TiTa2Fe3 (space group P4/mmm)
functional: r2SCAN
Ti magnetic moment: -0.67 μ_B
Ta magnetic moment: -0.34 μ_B